Computed values

r²SCAN gives Ti₃C₂ (C2/m, monoclinic) an interband imaginary permittivity ε″ at 0.5 eV of 22, an interband imaginary permittivity ε″ at 0.75 eV of 22, an interband imaginary permittivity ε″ at 1 eV of 24, an interband imaginary permittivity ε″ at 1.25 eV of 23, an interband imaginary permittivity ε″ at 1.5 eV of 22 and an interband imaginary permittivity ε″ at 2 eV of 15. r²SCAN predicts that La₂Pd₄GaSi₃ (P4̄m2, tetragonal) has an interband imaginary permittivity ε″ at 0.5 eV of 90, an interband imaginary permittivity ε″ at 0.75 eV of 47, an interband imaginary permittivity ε″ at 1 eV of 27, an interband imaginary permittivity ε″ at 1.25 eV of 20, an interband imaginary permittivity ε″ at 1.5 eV of 16 and an interband imaginary permittivity ε″ at 2 eV of 12. r²SCAN gives SrLaPdGe₂ (C2/m, monoclinic) an interband imaginary permittivity ε″ at 3 eV of 9.5 and an interband imaginary permittivity ε″ at 5 eV of 7.4. r²SCAN predicts that TiTa2Au (P4mm) has an interband imaginary permittivity ε″ at 0.5 eV of 93, an interband imaginary permittivity ε″ at 0.75 eV of 61, an interband imaginary permittivity ε″ at 1 eV of 35, an interband imaginary permittivity ε″ at 1.25 eV of 31, an interband imaginary permittivity ε″ at 1.5 eV of 28 and an interband imaginary permittivity ε″ at 2 eV of 19. r²SCAN gives LaRh₃Bi₂ (P2₁/m, monoclinic) an interband imaginary permittivity ε″ at 3 eV of 13 and an interband imaginary permittivity ε″ at 5 eV of 9.1. r²SCAN gives TaNbW (Fmm2, orthorhombic) an interband imaginary permittivity ε″ at 0.5 eV of 58, an interband imaginary permittivity ε″ at 0.75 eV of 30, an interband imaginary permittivity ε″ at 1 eV of 20, an interband imaginary permittivity ε″ at 1.25 eV of 17, an interband imaginary permittivity ε″ at 1.5 eV of 17 and an interband imaginary permittivity ε″ at 2 eV of 20. r²SCAN predicts that Fe₃GaAl (R3̄m, rhombohedral) has an interband imaginary permittivity ε″ at 3 eV of 11 and an interband imaginary permittivity ε″ at 5 eV of 7.8. r²SCAN predicts that SrNiGaGe₂ (I4̄m2, tetragonal) has an interband imaginary permittivity ε″ at 3 eV of 10 and an interband imaginary permittivity ε″ at 5 eV of 8.2. r²SCAN predicts that Mg₂Pd₃As₂ (C2/m, monoclinic) has an interband imaginary permittivity ε″ at 0.5 eV of 44, an interband imaginary permittivity ε″ at 0.75 eV of 41, an interband imaginary permittivity ε″ at 1 eV of 30, an interband imaginary permittivity ε″ at 1.25 eV of 22, an interband imaginary permittivity ε″ at 1.5 eV of 18 and an interband imaginary permittivity ε″ at 2 eV of 14. r²SCAN gives La3PdPt2Pb3 (P-62m) an interband imaginary permittivity ε″ at 0.5 eV of 49, an interband imaginary permittivity ε″ at 0.75 eV of 30, an interband imaginary permittivity ε″ at 1 eV of 36, an interband imaginary permittivity ε″ at 1.25 eV of 35, an interband imaginary permittivity ε″ at 1.5 eV of 36 and an interband imaginary permittivity ε″ at 2 eV of 20. r²SCAN gives La₂Zn₁₅In₂ (R3̄m, rhombohedral) an interband imaginary permittivity ε″ at 3 eV of 16 and an interband imaginary permittivity ε″ at 5 eV of 5.1. r²SCAN predicts that V2WMo (Fm-3m) has an interband imaginary permittivity ε″ at 0.5 eV of 45, an interband imaginary permittivity ε″ at 0.75 eV of 30, an interband imaginary permittivity ε″ at 1 eV of 28, an interband imaginary permittivity ε″ at 1.25 eV of 25, an interband imaginary permittivity ε″ at 1.5 eV of 27 and an interband imaginary permittivity ε″ at 2 eV of 26. r²SCAN+rVV10 predicts that Sr₂Pt₃AuBi₄ (P4̄m2, tetragonal) has an interband imaginary permittivity ε″ at 0.5 eV of 51, an interband imaginary permittivity ε″ at 0.75 eV of 47, an interband imaginary permittivity ε″ at 1 eV of 27, an interband imaginary permittivity ε″ at 1.25 eV of 24, an interband imaginary permittivity ε″ at 1.5 eV of 21 and an interband imaginary permittivity ε″ at 2 eV of 16. r²SCAN gives ε-niobium nitride (P6₃/mmc, hexagonal) an interband imaginary permittivity ε″ at 0.5 eV of 2.7, an interband imaginary permittivity ε″ at 0.75 eV of 2.7, an interband imaginary permittivity ε″ at 1 eV of 4.3, an interband imaginary permittivity ε″ at 1.25 eV of 7.0, an interband imaginary permittivity ε″ at 1.5 eV of 7.5 and an interband imaginary permittivity ε″ at 2 eV of 17. r²SCAN predicts that La₃Ag₂Ga₇ (R3̄m, rhombohedral) has an interband imaginary permittivity ε″ at 0.5 eV of 51, an interband imaginary permittivity ε″ at 0.75 eV of 39, an interband imaginary permittivity ε″ at 1 eV of 46, an interband imaginary permittivity ε″ at 1.25 eV of 47, an interband imaginary permittivity ε″ at 1.5 eV of 39 and an interband imaginary permittivity ε″ at 2 eV of 29. r²SCAN gives U2SeS (R-3m) an interband imaginary permittivity ε″ at 0.5 eV of 55, an interband imaginary permittivity ε″ at 0.75 eV of 51, an interband imaginary permittivity ε″ at 1 eV of 38, an interband imaginary permittivity ε″ at 1.25 eV of 29, an interband imaginary permittivity ε″ at 1.5 eV of 24 and an interband imaginary permittivity ε″ at 2 eV of 13.